Calculations on RuSn [Pm-3m] with r2SCAN meta-GGA yield a C_p at 300 K of 48.60 J/(mol K) and an entropy at 298.15 K of 68.10 J/(mol K).